{"compound": "AgCuAl2Se4", "space_group": "No. 121", "method": "AMSET without the carriers' screening of phonons (r2SCAN's bands fitted to HSE06's, with spin-orbit coupling)", "fraction of electron scattering due to polar phonons in the pure crystal at 600 K [%]": 94, "n-type power factor anisotropy at 600 K (AMSET, best-axis peak over worst-axis value at the same doping)": 1.3, "AMSET-calculated best-axis power factor (PF) at 600 K, maximized over electron concentration [μW/(cm K²)]": 6.0, "σ (AMSET, ne = 10¹⁹ cm⁻³, T = 600 K) [S/cm]": 175, "μe (n = 10¹⁹ cm⁻³, 600 K, AMSET) [cm²/Vs]": 109}